At the r²SCAN+rVV10 level, Y₃Al₅O₁₂ (110) [Ia3̄d] on top of CdSe (110) [F4̄3m] shows a shortest distance across of 2.15 Å.
At the r²SCAN+rVV10 level, ZnGa₂O₄ (100) [Fd3̄m] on top of FeSe₂ (101) [Pnnm] shows a shortest distance across of 1.96 Å and an interface dipole of 0.47 eV.